LaMgO4Y (space group Pnma, No. 62) | r2SCAN meta-GGA | unit cell volume 366.0 Å³ | number of atoms in the cell 28 | volume per atom 13.07 Å³
VS2 (space group R-3m) | r2SCAN+rVV10 (remark: not the ground state; doubtful) | unit cell volume (hexagonal axes) 168.2 Å³ | number of formula units Z 3
Co8Pd (space group I4/mmm, No. 139) | HSEsol (remark: doubtful: the cells may be in different spin or electronic states, so their differences needn't come from the stated change) | unit cell volume (18 atoms) 205.7 Å³
Be35CoSe36 (space group P1, No. 1) | r2SCAN meta-GGA | unit cell volume (72 atoms) 1311 Å³ | volume per atom 18.21 Å³
Ba2InO6Pb (space group C2/m, No. 12) | r2SCAN+rVV10 | unit cell volume 303.8 Å³ | number of atoms in the cell 20
AlCu2InTe4 (space group I-4, No. 82) | PET-OMAD-S (machine-learned potential) | unit cell volume (16 atoms) 453.4 Å³
Mg5ZnSe (space group P4/mmm) | r2SCAN meta-GGA | unit cell volume (7 atoms) 153.4 Å³
Ge2Mg (space group P4_2/mnm, No. 136) | rev-vdW-DF2 | unit cell volume (6 atoms) 151.5 Å³
AuPd2SbSn2 (space group R-3m, No. 166) | DFT (PBEsol) | unit cell volume (hexagonal axes, 18 atoms) 383.8 Å³
Ir6WZr (space group P4/mmm, No. 123) | mBEEF | unit cell volume (Z = 1) 115.5 Å³
Al6Ge2Pt (space group P-62m, No. 189) | OFR2 | unit cell volume 150.2 Å³ | number of formula units Z 1
TaW2GeSi5 (space group P4/nmm) | r2SCAN meta-GGA | unit cell volume 252.2 Å³ | number of atoms in the cell 18
Ti2Cr3Si4 (space group P21/c) | r2SCAN meta-GGA | unit cell volume (18 atoms) 238.0 Å³
karrooite (MgO5Ti2) (space group Cmcm, No. 63) | vdW-DF2 | unit cell volume (32 atoms) 385.6 Å³ | volume per atom 12.05 Å³
Ba3N3W (space group Cmcm, No. 63) | r2SCAN meta-GGA | unit cell volume (Z = 4) 632.2 Å³
Ga3Nb (space group I4/mmm, No. 139) | DFT (PBEsol) | unit cell volume (Z = 2) 123.4 Å³
Mn2O3Sr (space group P-3m1, No. 164) | r2SCAN+U | unit cell volume 76.62 Å³ | number of formula units Z 1
Sr2LaO3 (space group C2/m) | r2SCAN meta-GGA | unit cell volume (12 atoms) 205.1 Å³
Cl2Pt2Se (space group I-4m2, No. 119) | r2SCAN meta-GGA | unit cell volume (Z = 2) 231.2 Å³
AcPtH5 (space group P21) | r2SCAN meta-GGA | unit cell volume 161.8 Å³ | number of formula units Z 2
Ni2PtSi4Ti (space group Pm, No. 6) | DFT (PBEsol) | unit cell volume (8 atoms) 111.2 Å³ | volume per atom 13.91 Å³
AgTi4Zn5 (space group P4/mmm, No. 123) | r2SCAN meta-GGA | unit cell volume 154.1 Å³ | number of atoms in the cell 10 | volume per atom 15.41 Å³
In4SSb4Zn (space group R3m, No. 160) | PET-OMat-S (machine-learned potential) | unit cell volume (hexagonal axes) 1010 Å³ | number of formula units Z 3
Cd3PbS4 (space group Cm, No. 8) | PET-OMAD-S+D3(BJ) (machine-learned potential) | unit cell volume (32 atoms) 792.9 Å³
FeGe3Hf3 (space group C2/m, No. 12) | r2SCAN meta-GGA | unit cell volume 479.1 Å³ | number of formula units Z 4
Br4LiNaSr (space group Cm, No. 8) | DFT (PBEsol) | unit cell volume 427.9 Å³ | number of atoms in the cell 14
alpha-quartz SiO2 (space group P3221) | PBE+D3 | unit cell volume 109.2 Å³ | number of formula units Z 3
CsCl-type PtSc | r2SCAN meta-GGA | unit cell volume (2 atoms) 35.44 Å³ | volume per atom 17.72 Å³
CdSe (space group P4_2/mnm, No. 136) | r2SCAN meta-GGA | unit cell volume (Z = 4) 243.1 Å³ | volume per atom 30.39 Å³
Cu2KS4V (space group Ama2, No. 40) | r2SCAN meta-GGA | unit cell volume 708.8 Å³ | number of formula units Z 4
Au2Ga2HfMg2 (space group R-3m, No. 166) | PET-MAD-S 1.6 (machine-learned potential) | unit cell volume (hexagonal axes, 21 atoms) 386.7 Å³
beta-Ti | CHGNet 0.3.0 (machine-learned potential) | unit cell volume 34.97 Å³ | number of atoms in the cell 2